| compound | symmetry | case | functional | thermoelectric power (TEP) at 300 K with doping of 1e+18 per cubic centimetre [μV K⁻¹] | thermoelectric power (TEP) at 300 K with doping of 1e+19 per cubic centimetre [μV K⁻¹] | thermoelectric power (TEP) at 300 K with doping of 1e+20 per cubic centimetre [μV K⁻¹] | thermoelectric power (TEP) at 300 K with doping of 1e+21 per cubic centimetre [μV K⁻¹] |
|---|---|---|---|---|---|---|---|
| β-KSiH3 | Pnma, no. 62 | conduction-band electrons | r2SCAN+SOC | -460 | -267 | -121 | -87 |